DFT results

crystal  space group  method  conventional cell volume [Å³]  number of formula units Z
hexagonal Pt2Zn4GaSi  P-6m2, #187  PET-OMAD-S (machine-learned potential)  121.3  1